Computed values

Compound & Symmetry & Case & Method & Remark & Result \\
\hline
Mg4HgS5 & R3m, rhombohedral & Hg-on-S antisite, 3a (0, 0, 0.95) & r2SCAN with HSE06 band edges & further charges may be stable & (2+/0) CTL above the VBM 1.14 eV; (2+/0) CTL below the CBM 1.14 eV; (0/2−) CTL above the VBM 2.21 eV; (0/2−) CTL below the CBM 0.07 eV \\
monoclinic Ga2O3 & - & pair made of Be substituting for Ga and N substituting for O & DFT-HSE06 & Be_Ga–N_O(+1) is lower with its parts further apart & (1+/1−) CTL above the VBM 2.09 eV; (1+/1−) CTL below the CBM 2.10 eV \\
wurtzite ZnO & P63mc, hexagonal & pair made of Ag substituting for Zn and Na substituting for Zn & DFT-r2SCAN & - & (0/1−) CTL above the VBM 0.19 eV; (1−/2−) CTL above the VBM 1.11 eV \\
BaAl2Te4 & P4/nbm, tetragonal & Te-site vacancy & DD-RSH-CAM & further charges may be stable & (2+/0) CTL above the VBM 1.11 eV; (2+/0) CTL below the CBM 1.49 eV \\
Ba5Si2N6 & P212121 & K on Ba's site, site 4a at 0.17 0.74 0.23 & DD-RSH-CAM & further charges may be stable & (0/1−) CTL above the VBM 0.95 eV; (0/1−) CTL below the CBM 1.88 eV \\
red ZnP2 & - & Zn-site vacancy & DFT-HSE06 & further charges may be stable & (1+/0) CTL above the VBM 0.25 eV; (1+/0) CTL below the CBM 1.90 eV; (0/1−) CTL above the VBM 0.65 eV; (0/1−) CTL below the CBM 1.50 eV; (1−/2−) CTL above the VBM 0.94 eV; (1−/2−) CTL below the CBM 1.20 eV \\
brannerite-type CdV2O6 & - & Mo substituting for vanadium & DD-RSH-CAM & further charges may be stable & (1+/0) CTL above the VBM 2.64 eV; (1+/0) CTL below the CBM 2.04 eV \\
HfO2 & Pca21 & Y on Hf's site & DFT-r2SCAN & the host may rearrange around Y_Hf(+1) & (1+/0) CTL above the VBM -0.12 eV \\
hexagonal Ga2S3 & P61, hexagonal & Ga-on-S antisite, 6a (0.0, 0.35, 0.87) & r2SCAN with HSE06 band edges & further charges may be stable & (3+/2+) CTL above the VBM 0.94 eV; (3+/2+) CTL below the CBM 1.99 eV; (2+/1+) CTL above the VBM 1.08 eV; (2+/1+) CTL below the CBM 1.84 eV; (1+/1−) CTL above the VBM 1.47 eV; (1+/1−) CTL below the CBM 1.46 eV \\
double perovskite Ba2InNbO6 & - & W substituting for Nb & DFT-HSE06 & further charges may be stable & (1+/0) CTL above the VBM 3.82 eV; (1+/0) CTL below the CBM 1.30 eV; (0/1−) CTL above the VBM 4.41 eV; (0/1−) CTL below the CBM 0.71 eV \\
MgHg3Te4 & P-43m, cubic & Pm substituting for Hg & r2SCAN+rVV10 with HSE06 band edges & 4f levels left out & (1+/0) CTL above the VBM 0.76 eV; (1+/0) CTL below the CBM 0.00 eV \\
MoO3 & Pna21, orthorhombic & vanadium substituting for Mo & DD-RSH-CAM & - & (3+/2+) CTL above the VBM 0.16 eV; (3+/2+) CTL below the CBM 3.75 eV \\